Simulation summary

BaLaCl4 (space group C2/c) by r2SCAN+rVV10 => daylight through a 10 nm film 81 %, width of hyperbolic range 0.89 eV, mean interband ε2 from 800 to 2500 nm 0.59
TiRu3Ga2 (space group P4/mmm) by r2SCAN meta-GGA => formation energy -0.55 eV per atom
SnGeSeTe (space group R3m) by MACE-MPA-0 (machine-learned potential) => shear modulus (Hill average) 13.57 GPa, Young's modulus (Hill average) 35.12 GPa, elastic constant C11 64.09 GPa, elastic constant C12 20.16 GPa, elastic constant C13 22.01 GPa, elastic constant C33 26.05 GPa
BaAgScF6 (space group P-31c) by r2SCAN + spin-orbit coupling => valence spin splitting 0.00 meV, valence spin splitting coefficient α 0.00 eV Å, conduction spin splitting 0.00 meV, conduction spin splitting coefficient α 0.00 eV Å
CeCuGe (space group P6_3/mmc) by r2SCAN meta-GGA => colour CIELAB (L*) 73, colour CIELAB (a*) 1, colour CIELAB (b*) 8, colour CIELAB (C*) 8
Sr3Nb on a-Al2O3 by r2SCAN with HSE06 band edges (remark: a learned potential made the glass; doubtful) => hole barrier 5.077 eV
La2SiO4Se (space group Pbcm), N on O's site, site 8e at 0.45 0.23 0.62 by r2SCAN with HSE06 band edges => emission width at 300 K (electron capture at charge 0) 0.55 eV
Cs2PbBr2Cl4 (space group I4/mmm) by r2SCAN+rVV10 shifted to the HSE06 gap => refractive index at 589 nm (across c) 2.11, refractive index at 589 nm (along c) 2.22